crystal	space group	method	remark	result
monoclinic Zn₂K₃O₄	C2/c, #15	r2SCAN meta-GGA	-	magnetic moment 1.00 μB/formula unit
monoclinic PrLiO₂	P2₁/c, #14	r2SCAN meta-GGA	4f moments left out	net magnetic moment per formula unit 0.00 μB
FeCoGe4	Cmmm	DFT-LDA	-	net magnetic moment per formula unit 0.24 μB
hexagonal InRhU	P-62m, #189	HSE06 hybrid DFT	other calculations of this phase find no net moment	magnetic moment 2.40 μB per formula unit
Ru4Fe2NiAl7	C2/m	DFT (PBEsol)	another spin order may be lower	magnetic moment 2.65 μB per formula unit
monoclinic Al₇Ga₂Ag₂BS₁₆	C2, #5	HSE06 hybrid DFT	-	net moment per formula unit 0.00 μB
cubic Be₂PtIr	Fm-3m, #225	r2SCAN meta-GGA	-	magnetic moment 0.00 μB/formula unit
rhombohedral NiCo₃Fe₂O₈	R-3m, #166	DFT (PBEsol)	doubtful; another spin order may be lower	magnetic moment 7.0 μB/formula unit
orthorhombic AcB₂P₂O₂N₅	Pmn2₁, #31	r2SCAN meta-GGA	-	total magnetic moment per formula unit 0.00 μB
Ti2Cr2FeBi2	I4/m	DFT (PBE)	another spin order may be lower	net moment 4.14 μB/formula unit
tetragonal Zn₄YGe₂	P4/nbm, #125	r2SCAN meta-GGA	-	total spin moment 0.00 μB/formula unit
Hf15Pb6C10	P-3m1	r2SCAN meta-GGA	-	net magnetic moment per formula unit 0.00 μB